First-principles data

Task: estimate the DFT (PBEsol) result for VNiSi in P63/mmc.
Answer: unit cell volume 70.32 Å³, number of atoms in the cell 6 and volume per atom 11.72 Å³